Calculated properties

With r²SCAN, we obtain for CaRu2Ga2C [P4/mmm] a CIELAB lightness L* of 75, a CIELAB a* of 3, a b* of 5 and a CIELAB chroma of 6.
With r²SCAN, we obtain for Al1 Cu1 Pt1 Zn1 [F-43m] a CIELAB lightness L* of 83, a CIELAB a* of 19, a b* of 30 and a CIELAB chroma of 36.
Calculations on Li1 O4 Os1 [P2/c] with r²SCAN yield a CIELAB lightness L* of 51, a CIELAB a* of -6, a b* of -14 and a CIELAB chroma of 15.
Calculations on Zr7Bi2 [P-62m] with r²SCAN yield a CIELAB lightness L* of 78, a CIELAB a* of 2, a b* of 5 and a CIELAB chroma of 5.